Computed values

| compound | space group | case | method | remark | E_surf [J/m²] |
|---|---|---|---|---|---|
| monoclinic ZnAs2 (100) | - | - | r2SCAN+rVV10 | - | 0.55 |
| ordered Cd0.5Zn0.5Te0.25Se0.75 (30-1) | C2 | Cd2Zn2TeSe3-terminated, with Cd2Zn2TeSe3 beneath | r2SCAN+rVV10 | - | 0.47 |
| InP3 (10-11) | R-3m | - | RPBE | - | 0.27 |
| Pt3CaSi2 (001) | C2/m | - | r²SCAN | - | 1.14 |
| Al2YGdO6 (210) | Pmn21 | - | r²SCAN | - | 1.75 |
| GdP5 (010) | P21/m | terminated by half a plane of GdP, with P beneath | r²SCAN | - | 0.92 |
| Si2BC2P | Cmc21 | (110) surface | r2SCAN+rVV10 | - | 2.74 |
| NiK2H5 (111) | P4/mmm | - | r²SCAN | - | 0.23 |
| RhCoO3 (10-14) | R3c | non-spin-polarized | r²SCAN | may be polar | 2.15 |
| Zn2MgO3 (100) | Pmn21 | 9.7 Å slab | PET-MAD-S 1.6 (machine-learned potential) | - | 1.28 |
| Li2Zr3N4 | R-3m | (11-23) surface | r²SCAN | - | 1.20 |
| Sr2TeF2 (103) | I4/mmm | - | r²SCAN | - | 0.49 |
| Al2PdRu (111) | P4/mmm | - | r²SCAN | - | 1.95 |
| MoVNb2 (110) | F-43m | 6.7 Å slab | WC | doubtful: it includes the strain energy of another functional's geometry | 2.72 |
| Cu3Pt2Tb (21-30) | P6/mmm | - | r²SCAN | - | 1.71 |
| AuSbTe (001) | C2/c | Sb-terminated, with Au beneath | r2SCAN+rVV10 | - | 0.71 |
| CoGe | Pnma | (100) surface, 8.0 Å film | r²SCAN | doubtful: the reference from which the result counts may be unsound | 1.92 |
| ScTbSe2 (101) | C2/m | - | r²SCAN | - | 0.56 |
| MoTc4BeSi2 | I4/mcm | (001) surface | r²SCAN | - | 2.36 |
| K3Ge(OH)S3·H2O | P-1 | (010) surface | r2SCAN+rVV10 | - | 0.33 |
| Ni7Hf2 (010) | C2/m | non-spin-polarized | r²SCAN | - | 2.57 |
| Zn4CuAu2 (0001) | R-3m | 13.6 Å slab | r²SCAN | - | 0.91 |
| CuAu-ordered Ga0.5Al0.5As (100) | P-4m2 | - | r2SCAN+rVV10 | - | 0.92 |
| Ga2InB2P5 (11-20) | R3m | 7.3 Å slab | mBEEF | doubtful: it includes the strain energy of another functional's geometry | 0.41 |